| Compound | Symmetry | Theory | Remark | Total energy with respect to the R32 structure [meV/atom] |
|---|---|---|---|---|
| Ag3CuSe2 (silver copper selenide) | R-3m, rhombohedral | HSE06 hybrid DFT | doubtful: it includes the strain energy of another functional's geometry | 42.45 |